| Crystal | Symmetry | System | Method | Remark | Result |
|---|---|---|---|---|---|
| Rb2NaLiSe2 | Ibam | - | r2SCAN+rVV10 shifted to the HSE06 gap | - | n∞ 1.96; high-frequency relative permittivity 3.82; index of refraction at 589 nm 2.04; static electronic birefringence 0.016; birefringence (λ = 589 nm) 0.019; Abbe number 14 |
| Ca₃Rh(CN)₃ | P6₃/m | - | HSE06+SOC | - | Seebeck coefficient S of the undoped material at 900 K -495 uV/K |
| CuZrF6 | C2/m | - | DFT-r2SCAN | - | shortest Cu–F bond length 1.91 angstrom; shortest Zr–F bond length 1.98 angstrom |
| ScZrPdCu | F4̄3m | - | DFT-r2SCAN | - | 400–700 nm absorption cross section per volume of a sphere in water in the small-particle limit 25 μm²/μm³; 700–1350 nm absorption cross section per volume of a sphere in water in the small-particle limit 7.1 μm²/μm³ |
| YCuZn₄ | P6̄m2 | (112̄0) surface plane | DFT-PBEsol | - | E_vac − EF 4.12 eV |
| K₂MnF₅·H₂O | P2₁/m | - | DFT-HSE06 | - | calculated minimum vertical gap between the valence and conduction bands 4.01 eV |
| Sc₂ZnSnN₄ | Pm | - | DFT (LDA) | - | calculated band gap 0.81 eV |
| K₂SiSe₃ | C2/m | - | r2SCAN+rVV10 | has imaginary modes; without LO-TO splitting | highest Γ-point phonon frequency 474 cm-1 |
| PdC10N2H8Br2Cl2 | P-1 | - | r2SCAN+rVV10 | - | 2p-projected electron count per N site in the occupied bands 3.5; VBM-referenced center of mass of the occupied N 2p partial DOS -5.48 eV; 1s-projected electron count per H site in the occupied bands 0.7; VBM-referenced center of mass of the occupied H 1s partial DOS -6.22 eV; 4d-projected electron count per Pd site in the occupied bands 8.7; VBM-referenced center of mass of the occupied Pd 4d partial DOS -1.53 eV |
| ScIr₂PdB | P4/mmm | - | DFT-r2SCAN | - | shortest Ir–B bond length 2.06 angstrom; shortest Pd–B bond length 2.09 angstrom; shortest Sc–Pd bond length 2.92 angstrom |
| Ag₆Si₂O₇ | C2/m | neutral V_O defect | DFT-r2SCAN | - | change in net magnetic moment per vacancy 0.00 μ_B |
| Rb₂Co₃S₄ | Ibam | - | DFT-r2SCAN | - | shortest Co–S bond length 2.29 angstrom; shortest Rb–S bond length 3.43 angstrom |
| SnGe4Se5 | C2/m | - | DFT-r2SCAN | - | K/μ 1.34; vl 4.42 km s⁻¹; sound velocity vT (shear mode) 2.71 km s⁻¹; mean acoustic wave velocity 2.99 km s⁻¹; TD 312 K; glass limit of κ_lat 0.67 W/(m K) |
| Rh₂CoGa | P4/mmm | - | DFT-r2SCAN | - | saturation magnetization 0.69 T; spin polarization P at the Fermi energy -74 % |
| C₁₀H₂₄GaN₃ | P1̄ | - | DFT-HSE06 | - | calculated band gap 5.55 eV |
| Y₃Fe₂Ga₉ | Immm | - | DFT-r2SCAN | - | net magnetization 0.00 Bohr magnetons per atom |
| Li₄BaPd₂ | I4/mmm | (100) surface plane | DFT-r2SCAN | - | E_vac − EF 2.78 eV |
| MgZn₂O₃ | P3m1 | +3% (0001) biaxial strain | rigid-ion Morse (force field) | - | E(ε) − E(0) 15.37 meV atom⁻¹; average of the two in-plane principal stresses (tension taken as positive) 6.758 GPa |
| beta-NaFeO2-type ZnGeN₂ | - | carriers: holes | DFT-HSE06 | - | minimum effective mass of holes over all directions at the HSE06 level 0.75 m0; largest principal hole effective mass (HSE06) 2.17 m0; assured DOS mass md* for holes from HSE06 1.57 m0; HSE06 hole complexity factor 1.4; assured p-type complexity factor at the HSE06 level 1.4; minimum same-k energy spacing between the topmost valence band and the next near the valence band maximum in HSE06 0.02 eV |
| MoNi2Cu | Pmmn | - | DFT-r2SCAN | the magnetic order is undecided | net magnetization 0.12 Bohr magnetons per atom |
| Ti₇TaN₈ | Fm3̄m | - | Ziman's formula (on r2SCAN's electron-phonon coupling, with PBEsol's spin-orbit correction) | - | relative temperature coefficient of the electron-phonon resistivity, d(ln ρ)/dT, at 300 K 0.412 % per K |
| Al₄NAs₂P | I4̄ | - | DFT-PBEsol | - | bulk modulus K 97 GPa |
| SbAs₂P | P4mm | - | DFT-r2SCAN | - | ωp 2.78 eV; root-mean-square Fermi velocity 7.68 ×10⁵ m/s; ρ0 × λ 54.4 ×10⁻¹⁶ Ω m²; ωp,min 0.97 eV; maximum Drude plasma frequency 3.33 eV; ρλ product along the best axis 38.9 ×10⁻¹⁶ Ω m² |
| Cr12P7 | P-6 | - | DFT-r2SCAN | - | G-modulus 95.1 GPa; E 217 GPa; Poisson's ratio σ 0.14; ρ_calc 5.77 g/cm^3; bulk modulus B 99.8 GPa; elastic anisotropy index Aᵁ 0.10 |
| RbNa₂Bi | Pmmn | - | DFT-HSE06 | doubtful: it includes the strain energy of another functional's geometry | relative energy vs. the Fm3̄m polymorph -9.14 meV atom⁻¹ |
| ordered LaSbO₂I₁.₅Br₀.₅ | I4mm | - | optB88-vdW | - | ΔEf -2.20 eV per atom |
| sapphire (Al₂O₃) | - | Zn_Al–V_Al pair | DFT-HSE06 | Zn_Al–v_Al(-4) may not be converged; Zn_Al–v_Al can rearrange into a lower defect; v_Al can rearrange into a lower defect | complex binding energy for Zn_Al⁻¹ + V_Al⁻³ -> (Zn_Al-V_Al)⁻⁴ (energy cost of separating the pair) -1.08 eV |
| NbNi₉Al₂ | P4/mmm | - | DFT-r2SCAN | - | hyperbolic bandwidth 0.00 eV; average interband dielectric loss factor ε″ over the 800–2500 nm band 53 |
| BaSn₂O₃ | C2/c | Co_Sn defect | r2SCAN with HSE06 band edges | further charges may be stable | no. of unpaired e⁻ (charge 0) 3; no. of unpaired e⁻ (charge -1) 2 |
| Ca₅Cu₂Cd | I4/mcm | - | DFT-r2SCAN | - | principal component of the electric field gradient at the copper site -2.49 ×10²¹ V/m²; Cu-site field-gradient asymmetry parameter 0.33; magnitude of the Cu quadrupole coupling constant 13.2 MHz; highest nuclear quadrupole resonance frequency of copper 6.73 MHz; principal component of the electric field gradient at the cadmium site -2.99 ×10²¹ V/m²; Cd-site field-gradient asymmetry parameter 0.00 |
| beta-Li₂SnO₃ | - | conduction-band electrons | HSE06+SOC | - | Seebeck coefficient α for a doping density of 1e+18/cm³ at 900 K -532 uV/K; Seebeck coefficient α for a doping density of 1e+19/cm³ at 900 K -336 uV/K; Seebeck coefficient α for a doping density of 1e+20/cm³ at 900 K -154 uV/K |
| LiFeV(PO₄)₂F₂ | P1 | - | r2SCAN+U | - | me* along a 1.4 m0; effective mass of electrons at an angle of 19° to the normal of the ab plane 31 m0 |